Simulation summary

La4SbP2Se (#10) was studied in DFT-PBEsol, where its conventional cell volume (Z = 1) equals 228.1 Å³.
Within DFT-r2SCAN, HgTe (#181) is found to have a unit cell volume (6 atoms) of 190.5 Å³.